DFT results

r2SCAN+rVV10 run on VSnAs₂ in P1̄ finished: net spin moment = 0.00 Bohr magnetons per atom
r2SCAN+rVV10 run on ullmannite-type BiIrTe finished: net spin moment = 0.00 Bohr magnetons per atom
r2SCAN+rVV10 run on Tl₂AgUS₄ in P2/m finished: net spin moment = 0.12 Bohr magnetons per atom
HSE12 run on Mg2Sc3MnS8 in R-3m, at 3 GPa finished: net spin moment = 0.29 Bohr magnetons per atom
r2SCAN run on Na2CrSe3 in C2/m finished: net spin moment = 0.34 Bohr magnetons per atom
r2SCAN run on FeZn₈ in I4/mmm finished: net spin moment = 0.00 Bohr magnetons per atom
r2SCAN+U run on Mn₇FeO₁₆(NO₂) in P1 finished: net spin moment = 0.00 Bohr magnetons per atom
AM05 run on Ba₂Cu₃O₄Cl₂ in I4/mmm finished: net spin moment = 0.04 Bohr magnetons per atom